First-principles data

According to r2SCAN, SrAgF4 (space group I4/mcm) has an E$_f$ of -2.80 eV/atom. According to r2SCAN, Sr$_2$VO$_3$ (space group P-3m1) (remark: not the ground state) has a calculated band-gap energy of 0.81 eV. According to r²SCAN+rVV10, EuGe2I6 (space group C2/m) has an energy above the hull (EAH) of 17 meV/atom, a cohesive energy (E$_{coh}$) of 2.94 eV/atom, a ρ of 5.08 g/cm3 and a heat of formation with spin-orbit effects included of -0.791 eV/atom. According to HSE06, FeBiO$_4$ (space group I4$_1$md) has a DOS near E$_F$ (about ±0.4 eV) of 0.065 states/eV per atom, an electron spin polarization in an energy window around E$_F$ of -85.51 % and a highest spin moment of any atom of 2.792 μB.